GeMgN5Sc3 (No. 10)
functional: r²SCAN
magnetic moment per formula unit: 0.00 μB

Co2NiCu2 intermetallic (No. 160)
functional: GGA-PBEsol
remark: another spin order may be lower
total magnetic moment per formula unit: 3.55 μB

ThS2 (P-3m1)
functional: r²SCAN+D4
total magnetic moment per formula unit: 0.00 μB

sodium silver antimonide (NaAgSb2) (No. 20)
functional: HSE
net moment per formula unit: 0.00 μB

cesium mercury telluride (Cs2HgTe2) (No. 139)
functional: r²SCAN
net magnetic moment: 0.00 μB/formula unit

SnGeO4 (P3121)
functional: r²SCAN
magnetic moment: 0.00 μB/formula unit

TbRhSn intermetallic (No. 189)
functional: r²SCAN
remark: 4f moments left out
total magnetic moment per formula unit: 0.00 μB

ZrBe2 intermetallic (No. 191)
functional: r²SCAN
magnetic moment: 0.00 μB/formula unit

CuIn2Se3Br (Cm)
functional: r²SCAN
magnetic moment: 0.00 μB/formula unit

NaCaTmS3 (C2/m)
functional: r²SCAN+rVV10
remark: 4f moments left out
total magnetic moment: 0.00 μB per formula unit

O7S3Si2Y4 (No. 141)
functional: r²SCAN
total spin moment: 0.00 μB per formula unit

iron(III) selenite (No. 176)
functional: vdW-DF3-opt2
remark: in its own antiferromagnetic order
magnetic moment: 0.00 μB/formula unit

rubidium hexaboride (No. 221)
functional: r²SCAN
total spin moment: 0.00 μB/formula unit

Fe3Pt (Pm-3n)
functional: r²SCAN
net moment per formula unit: 9.31 μB

Li6BeV3O3H6F23 (R3)
functional: HSE
total magnetic moment: 0.00 μB per formula unit

Ni3Sn-type InNi3
functional: WC
magnetic moment: 0.43 μB/formula unit